First-principles data

Formula & Space group & Functional & Result \\
\hline
Ru₂HfN₃ & P3̄m1 & r2SCAN & conventional cell volume (6 atoms) 61.33 Å³ \\
AlBaSiF & P4/nmm & PBEsol & cell volume V (8 atoms) 169.0 Å³ \\
Ga6N5P & Cm & SevenNet-0 (machine-learned potential) & unit cell volume (24 atoms) 316.1 Å³ \\
ScCs₃Cl₆ & I4/m & r²SCAN+rVV10 & volume of the unit cell (20 atoms) 702.2 Å³ \\
Ga₄Mg₂La & Immm & r2SCAN & conventional cell volume 305.9 Å³; number of atoms in the cell 14 \\
Ga₃SbTe₆ & R3m & vdW-DF-cx & unit cell volume (hexagonal axes) 857.5 Å³; number of atoms in the cell 30 \\
AlHgSc₆C₂ & P4/mmm & PET-OMat-S (machine-learned potential) & volume of the unit cell (Z = 1) 185.3 Å³; volume per atom 18.53 Å³ \\
TiZr₂C₃ & P3̄m1 & PET-MAD-S 1.6 (machine-learned potential) & volume of the unit cell (6 atoms) 73.11 Å³ \\
B27 TiSi & - & PBEsol & cell volume V (Z = 4) 116.0 Å³ \\
AlFe₅VSi & P4/nmm & PBE & unit cell volume 179.8 Å³; number of atoms in the cell 16; volume per atom 11.24 Å³ \\
CuCrSe2 & P63mc & r2SCAN & cell volume (8 atoms) 152.8 Å³ \\
MoZrSnSe₆ & P3m1 & r²SCAN+rVV10 & cell volume 216.1 Å³; number of formula units Z 1; volume per atom 24.02 Å³ \\